Simulation summary

Q: What does r2SCAN+rVV10 give for YSbTe in I4/mmm?
A: The interband ε2 averaged over 800–2500 nm is 9.3.

Q: What does DFT-r2SCAN give for Y3Pd8Cu in R3m?
A: The interband ε2 averaged over 800–2500 nm is 45.

Q: What does DFT-r2SCAN give for tetragonal hafnium palladium silicide (HfPd2Si2) in #139?
A: The interband ε2 averaged over 800–2500 nm is 18.

Task: estimate the DFT-r2SCAN result for rhombohedral scandium carbide (Sc3C2) in #167.
Answer: interband ε2 averaged over 800–2500 nm 9.6